Simulation summary

crystal  symmetry  functional  result
cubic BaSrNiWO6  No. 216  r2SCAN+U  barium phonon band centre 122 cm-1; strontium phonon band centre 103 cm-1; nickel phonon band centre 218 cm-1; tungsten phonon band centre 199 cm-1; oxygen phonon band centre 415 cm-1
LuOI  P4/nmm  r2SCAN+rVV10  lutetium phonon band centre 127 cm-1; oxygen phonon band centre 457 cm-1; iodine phonon band centre 82 cm-1
rhombohedral MgNi3F8 (magnesium nickel fluoride)  No. 166  r2SCAN+U+rVV10  magnesium phonon band centre 330 cm-1; nickel phonon band centre 232 cm-1; fluorine phonon band centre 330 cm-1
triclinic C10H10CuN6O6  No. 2  r2SCAN+rVV10  copper phonon band centre 207 cm-1; carbon phonon band centre 867 cm-1; oxygen phonon band centre 471 cm-1; nitrogen phonon band centre 796 cm-1; hydrogen phonon band centre 1639 cm-1
CuNiInF6  P-31c  r2SCAN+U  copper phonon band centre 105 cm-1; nickel phonon band centre 227 cm-1; indium phonon band centre 168 cm-1; fluorine phonon band centre 280 cm-1
Nb3Rh  Pm-3n  r2SCAN  niobium phonon band centre 172 cm-1; rhodium phonon band centre 143 cm-1
hexagonal Ca3(BO3)As  No. 194  r2SCAN  calcium phonon band centre 195 cm-1; boron phonon band centre 914 cm-1; arsenic phonon band centre 125 cm-1; oxygen phonon band centre 471 cm-1
monoclinic Na2Cr2TiS6 (sodium chromium titanium sulfide)  No. 12  r2SCAN  sodium phonon band centre 157 cm-1; chromium phonon band centre 221 cm-1; titanium phonon band centre 181 cm-1; sulfur phonon band centre 253 cm-1
hexagonal Ca5V3O13 (calcium vanadium oxide)  No. 176  r2SCAN  calcium phonon band centre 203 cm-1; vanadium phonon band centre 428 cm-1; oxygen phonon band centre 410 cm-1
orthorhombic CrP (chromium(III) phosphide)  No. 62  r2SCAN  chromium phonon band centre 238 cm-1; phosphorus phonon band centre 301 cm-1
monoclinic SrCa4P8 (strontium calcium phosphide)  No. 12  r2SCAN  strontium phonon band centre 120 cm-1; calcium phonon band centre 172 cm-1; phosphorus phonon band centre 272 cm-1
monoclinic Nd2CoPtO6 (neodymium cobalt platinum oxide)  No. 14  r2SCAN+U  neodymium phonon band centre 137 cm-1; cobalt phonon band centre 216 cm-1; platinum phonon band centre 193 cm-1; oxygen phonon band centre 418 cm-1
monoclinic B4TeO8  No. 15  r2SCAN  boron phonon band centre 840 cm-1; tellurium phonon band centre 166 cm-1; oxygen phonon band centre 592 cm-1
rhombohedral In6MoO12 (indium molybdenum oxide)  No. 148  r2SCAN  indium phonon band centre 164 cm-1; molybdenum phonon band centre 246 cm-1; oxygen phonon band centre 423 cm-1
In2Se2S  C2/m  r2SCAN+rVV10  indium phonon band centre 118 cm-1; selenium phonon band centre 145 cm-1; sulfur phonon band centre 208 cm-1
NaLiTe  Pnma  r2SCAN+rVV10  sodium phonon band centre 137 cm-1; lithium phonon band centre 293 cm-1; tellurium phonon band centre 83 cm-1
Rb2CrO4  Pnma  r2SCAN  rubidium phonon band centre 80 cm-1; chromium phonon band centre 445 cm-1; oxygen phonon band centre 408 cm-1
orthorhombic Ba2Sr2Fe4O11 (barium strontium iron oxide)  No. 65  r2SCAN+U  barium phonon band centre 118 cm-1; strontium phonon band centre 141 cm-1; iron phonon band centre 261 cm-1; oxygen phonon band centre 345 cm-1
orthorhombic AgPd2(PO4)2  No. 70  r2SCAN  silver phonon band centre 115 cm-1; palladium phonon band centre 192 cm-1; phosphorus phonon band centre 603 cm-1; oxygen phonon band centre 507 cm-1
Ge2TeSe  Pmc21  r2SCAN+rVV10  germanium phonon band centre 113 cm-1; tellurium phonon band centre 98 cm-1; selenium phonon band centre 116 cm-1
tetragonal CaCuMg30O32 (calcium copper magnesium oxide)  No. 123  r2SCAN  calcium phonon band centre 314 cm-1; copper phonon band centre 208 cm-1; magnesium phonon band centre 346 cm-1; oxygen phonon band centre 442 cm-1
tetragonal GeS2 (germanium disulphide)  No. 122  r2SCAN  germanium phonon band centre 207 cm-1; sulfur phonon band centre 249 cm-1
orthorhombic Mn3C (trimanganese carbide)  No. 62  r2SCAN  manganese phonon band centre 216 cm-1; carbon phonon band centre 434 cm-1
AgZnF3  R-3  r2SCAN  silver phonon band centre 78 cm-1; zinc phonon band centre 188 cm-1; fluorine phonon band centre 260 cm-1
monoclinic Ca11Fe2N10 (calcium iron nitride)  No. 8  r2SCAN  calcium phonon band centre 212 cm-1; iron phonon band centre 312 cm-1; nitrogen phonon band centre 415 cm-1
ErCoC2  Amm2  r2SCAN  erbium phonon band centre 117 cm-1; cobalt phonon band centre 245 cm-1; carbon phonon band centre 630 cm-1
cubic V4SiSe8  No. 216  r2SCAN  mean vibrational frequency 186 cm-1; Debye temperature from the first moment of the phonon density of states 356 K; widest phononic band gap 31 cm-1; zero-point energy 34.5 meV per atom; specific isochoric heat capacity c_v at T = 298 K 0.347 kJ/(kg K)
rhombohedral NiRuF6 (nickel ruthenium fluoride)  No. 148  r2SCAN+U  nickel phonon band centre 227 cm-1; ruthenium phonon band centre 277 cm-1; fluorine phonon band centre 323 cm-1
triclinic Er2(SeO3)3 (erbium(III) selenite)  No. 2  r2SCAN  erbium phonon band centre 131 cm-1; selenium phonon band centre 265 cm-1; oxygen phonon band centre 429 cm-1
tetragonal Al2IrO6 (aluminum iridium oxide)  No. 136  r2SCAN  mean vibrational frequency 458 cm-1; Debye temperature from the first moment of the phonon density of states 879 K; widest phononic band gap 55 cm-1; zero-point energy 85.2 meV per atom; specific isochoric heat capacity c_v at T = 298 K 0.439 kJ/(kg K)
monoclinic YIn2AlS6 (yttrium indium aluminum sulfide)  No. 15  r2SCAN+rVV10  yttrium phonon band centre 132 cm-1; indium phonon band centre 119 cm-1; aluminum phonon band centre 324 cm-1; sulfur phonon band centre 241 cm-1
orthorhombic La3BO3N2  No. 62  r2SCAN  lanthanum phonon band centre 137 cm-1; boron phonon band centre 821 cm-1; oxygen phonon band centre 358 cm-1; nitrogen phonon band centre 480 cm-1